r2SCAN gives LiBiCdF6 (P-31c) an in-plane (ab) hole effective mass of 1.7 mₑ and a hole effective mass along c of 1.2 mₑ.